Calculated properties

crystal & symmetry & method & result \\
\hline
Rh4NiRuAl6 & I4/mmm & DFT-r2SCAN & cell volume (24 atoms) 311.4 Å³; volume per atom 12.97 Å³ \\
CrTeO6 & P4/mbm & PET-OMat-S (machine-learned potential) & cell volume (Z = 2) 209.9 Å³ \\
SnSi$_2$ & Fm-3m, cubic & PET-MAD-S 1.6 (machine-learned potential) & cell volume (12 atoms) 272.5 Å³ \\
CsNbO$_3$ & Pm-3m, cubic & DFT (LDA) & cell volume 67.47 Å³; number of formula units Z 1; volume per atom 13.49 Å³ \\